Computed values

| formula | system | method | remark | self-trapping energy E$_{ST}$ [eV] |
|---|---|---|---|---|
| sillenite-type Bi$_{12}$GeO$_{20}$ | self-localized electron | r2SCAN meta-GGA | no self-trapped carrier was found | 0.00 |